{"compound": "RbP5", "space_group": "Pmc21", "method": "r2SCAN+rVV10", "theoretical band-gap energy [eV]": 1.5}
{"compound": "C10H14Cl4", "space_group": "P21", "method": "HSE06", "theoretical band-gap energy [eV]": 6.0}
{"compound": "Ge2Si", "space_group": "Imm2", "system": "-4.5% uniaxial strain along [001]", "method": "GFN1-xTB (tight binding)", "theoretical band-gap energy [eV]": 0.0}
{"compound": "PbFe2(SeO3)4", "space_group": "P1", "method": "HSE06", "theoretical band-gap energy [eV]": 3.2}